Computed values

compound	symmetry	theory	remark	total spin moment [μB per formula unit]
InAlSi2O6	C2	r2SCAN	-	0.00
Ta4Co7Ag	R-3m	r2SCAN	another spin order may be lower	11.55
Hf2Ta3CrC6	Cm	optB88-vdW	another spin order may be lower	1.89
HAsO3	Cm	r2SCAN	-	0.00
pseudo-hollandite TlCr5Se8	-	MS2	-	3.00
Ta2TiCrO8	Imm2	PBE	another spin order may be lower	3.90
RbLuF4	Cmcm	r2SCAN	-	0.00
CuMg30AlO32	P4/mmm	r2SCAN	-	0.00
CaCo3ZnAl	P2/m	r2SCAN	another spin order may be lower	4.00
Ba2Nb7O8F2	I4/mmm	r2SCAN	-	0.00
Sc3SiTe2	C2/m	r2SCAN	-	0.00
LaRhS3	Pnma	HSE06	-	0.00
VO2	Pbcn	r2SCAN	-	1.00
ZrCoH3	Cmcm	r2SCAN	-	0.00
MgAs2O6	P-31m	r2SCAN+rVV10	-	0.00
Co2PtNiAl2	P4mm	PBEsol	another spin order may be lower	1.40
TaCo3Ru4	Im-3m	r2SCAN	-	11.42
Cs4Na3CaSbTe3	C2/m	HSE06+D3	-	0.00
Fe3Si4	C2/m	HSE06	other calculations of this phase find no net moment	6.26
Ag6Cd3Sb4Se9S3	R3	r2SCAN	-	0.00
BaYFe4O7	P1	r2SCAN+U	-	1.00
LaPt4In	F-43m	r2SCAN	-	0.00
Si2SeS3	Cm	r2SCANh	-	0.00
NiRh2Se4	C2/m	r2SCAN	-	0.00
Ba3PdO4	Pmmm	r2SCAN	-	0.00
Fe3AlO4(OH)4	Pm	r2SCAN+U	-	0.00
SrMgPd3Si	P-6m2	r2SCAN	-	0.00
Ba2CaCuGa2F14	C2/c	r2SCAN	-	1.0
Th2PaPuSe4	P2/m	r2SCAN+rVV10	-	0.00
L10 NiFe	P4/mmm	PBE	-	3.19
RbCa(N3)2Br	Cmmm	r2SCAN	-	0.00
NiPo	P6_3/mmc	r2SCAN	-	0.00